Crystal, Space group, Functional, Result
rhombohedral Sb, R-3m, SevenNet-0 (machine-learned potential), volume of the unit cell (hexagonal axes) 192.5 Å³; number of atoms in the cell 6
scandium arsenide (Sc3As2), "R-3m, #166", HISS, volume of the unit cell (hexagonal axes) 341.3 Å³; number of atoms in the cell 15; volume per atom 22.75 Å³